DFT results

* wulfenite (lead molybdate): AFQMC on cohesion (against r²SCAN) correction by AFQMC to the cohesive energy 0.07 eV per atom